Simulation summary

Mg4Ga5Sn (#123) was studied in DFT-r2SCAN, where its interband imaginary permittivity ε″ at 3 eV equals 7.8 and its interband imaginary permittivity ε″ at 5 eV equals 1.7.
HfPt6Al (#123) was studied in DFT-r2SCAN, where its interband imaginary permittivity ε″ at 0.5 eV equals 14, its interband imaginary permittivity ε″ at 0.75 eV equals 22, its interband imaginary permittivity ε″ at 1 eV equals 25, its interband imaginary permittivity ε″ at 1.25 eV equals 25, its interband imaginary permittivity ε″ at 1.5 eV equals 23 and its interband imaginary permittivity ε″ at 2 eV equals 33.
BaZn3Ga2 (#12) was studied in DFT-r2SCAN, where its interband imaginary permittivity ε″ at 0.5 eV equals 50, its interband imaginary permittivity ε″ at 0.75 eV equals 44, its interband imaginary permittivity ε″ at 1 eV equals 35, its interband imaginary permittivity ε″ at 1.25 eV equals 31, its interband imaginary permittivity ε″ at 1.5 eV equals 30 and its interband imaginary permittivity ε″ at 2 eV equals 33.
Within DFT-r2SCAN, ScZnAlSn (#47) is found to have an interband imaginary permittivity ε″ at 0.5 eV of 24, an interband imaginary permittivity ε″ at 0.75 eV of 19, an interband imaginary permittivity ε″ at 1 eV of 19, an interband imaginary permittivity ε″ at 1.25 eV of 25, an interband imaginary permittivity ε″ at 1.5 eV of 27 and an interband imaginary permittivity ε″ at 2 eV of 34.